According to r2SCAN+U, Fe5F12 (iron fluoride) in No. 65 has a cell volume of 433.5 Å³ and a number of formula units Z of 2.